Al1 Ga2 In1 O6 (P1, No. 1) by hybrid DFT (HSE06) -> mean distance from Ga to its 6 nearest neighbours 2.031 Å